Simulation summary

r²SCAN+rVV10 gives Cu₄SnTe₄ (P6₃mc, #186) a cell volume V of 456.8 Å³ and a number of atoms in the cell of 18.
GGA-PBEsol predicts that bismuth diselenide (Ibam, #72) has a unit cell volume (Z = 8) of 658.1 Å³.
GGA-PBEsol predicts that Ti₂Cu (I4/mmm, #139) has a cell volume V (Z = 2) of 88.99 Å³.
GGA-PBE gives CoCrF6 (R-3) a cell volume V (hexagonal axes, 24 atoms) of 299.8 Å³.
r²SCAN gives Y₆NiPd (Pmc2₁, #26) a cell volume V (16 atoms) of 439.7 Å³ and a volume per atom of 27.48 Å³.
LDA gives HfWN₂ (P-6, #174) a cell volume V (12 atoms) of 134.0 Å³ and a volume per atom of 11.17 Å³.
r²SCAN+U gives BaSmCuFeO5 (P4mm) a cell volume of 118.2 Å³ and a number of atoms in the cell of 9.
r²SCAN gives Sc5AsS5 (C2/m) a volume of the unit cell (Z = 2) of 433.6 Å³ and a volume per atom of 19.71 Å³.
GGA-PBEsol predicts that Cd₂In₂O₅ (R3m, #160) has a cell volume (hexagonal axes, 27 atoms) of 394.5 Å³ and a volume per atom of 14.61 Å³.
r²SCAN predicts that cubic spinel zinc silicate has a volume of the conventional unit cell of 539.8 Å³ and a number of atoms in the cell of 56.
PET-MAD-S 1.6 (machine-learned potential) predicts that Li5AgCl6 (P-3m1) has a unit-cell volume of 211.4 Å³ and a number of formula units Z of 1.
r²SCAN+rVV10 predicts that Pb7InTe8 (Fm-3m) has a unit-cell volume (64 atoms) of 2152 Å³ and a volume per atom of 33.63 Å³.
r²SCAN gives PdTe (R3m) a unit-cell volume (hexagonal axes) of 409.0 Å³ and a number of formula units Z of 9.
PET-OMAD-S (machine-learned potential) predicts that WSiC₂ (P6₃mc, #186) has a cell volume (Z = 2) of 92.04 Å³ and a volume per atom of 11.50 Å³.
GGA-PBE predicts that MoFeCo₂P₂ (P-62m, #189) has a cell volume V (18 atoms) of 208.0 Å³ and a volume per atom of 11.56 Å³.
r²SCAN gives Mo₄Mn₅CrCo₂ (C2/m, #12) a volume of the unit cell (24 atoms) of 290.4 Å³.
AM05 gives Ta₂WMn (Pmma, #51) a cell volume V of 121.9 Å³, a number of atoms in the cell of 8 and a volume per atom of 15.23 Å³.
GGA-PBEsol predicts that Y₈Co₃IrPd₂ (Pm, #6) has a conventional cell volume of 298.1 Å³ and a number of atoms in the cell of 14.
GGA-PBEsol gives rock-salt YS (Fm-3m) a conventional cell volume (Z = 4) of 162.2 Å³.
r²SCAN gives Ag2NbO3 (P-1) a cell volume V (24 atoms) of 351.4 Å³ and a volume per atom of 14.64 Å³.
r²SCAN predicts that Hf₄TiN₄ (I4/m, #87) has a conventional cell volume (Z = 2) of 222.4 Å³.
GGA-PBE gives potassium hexahydridoplatinate (Fm-3m, #225) a volume of the conventional unit cell (36 atoms) of 554.2 Å³.
HISS gives Co₂PdSe₄ (C2/m, #12) a unit cell volume (Z = 2) of 246.0 Å³ and a volume per atom of 17.57 Å³.
LDA gives lithium sulfide (Fm-3m, #225) a conventional cell volume of 172.4 Å³, a number of formula units Z of 4 and a volume per atom of 14.37 Å³.
LDA gives C₇H₅N₃S₆ (P-1, #2) a unit-cell volume of 522.0 Å³, a number of formula units Z of 2 and a volume per atom of 12.43 Å³.
r²SCAN+rVV10 predicts that zinc-blende mercury selenide (F-43m, #216) has a unit-cell volume (Z = 4) of 232.0 Å³.
r²SCAN predicts that Hf₂ZnN (Cmcm, #63) has a cell volume of 238.9 Å³ and a number of atoms in the cell of 16.
r²SCAN gives YCdGa (Cmcm, #63) a volume of the conventional unit cell (12 atoms) of 268.3 Å³.
PET-OMAD-S (machine-learned potential) predicts that Al₂NP (P3m1, #156) has a cell volume (Z = 1) of 59.90 Å³ and a volume per atom of 14.97 Å³.
r²SCAN+rVV10 predicts that MoSn₃As₆ (P-1, #2) has a unit cell volume of 1795 Å³ and a number of atoms in the cell of 80.
r²SCAN gives Rh₃As₂Se₄ (Pbca, #61) a conventional cell volume of 648.0 Å³ and a number of atoms in the cell of 36.
GGA-PBEsol gives MgZnTe₂ (R3m, #160) a conventional cell volume (hexagonal axes) of 366.1 Å³, a number of formula units Z of 3 and a volume per atom of 30.51 Å³.